First-principles data

SrAl2As2O7 in R32, #155
functional: DFT (r2SCAN)
remark: signs depend on the cell's orientation
piezoelectric charge constant (d11): 4.4 pC/N
piezoelectric charge constant (d14): -3.6 pC/N